First-principles data

According to PBEsol, trigonal Ta3Mo2CrN6 (space group P3m1) has a unit-cell volume (12 atoms) of 118.7 Å³.
At the r²SCAN+rVV10 level, monoclinic C12HNF10 (space group C2) shows a unit cell volume (48 atoms) of 518.9 Å³.
According to r²SCAN, orthorhombic ZrGaGe6 (space group Pmma) has a unit cell volume (16 atoms) of 329.3 Å³ and a volume per atom of 20.58 Å³.
At the SevenNet-0 (machine-learned potential) level, tetragonal CoPb2 (space group I4/mcm) shows a unit cell volume of 257.7 Å³ and a number of formula units Z of 4.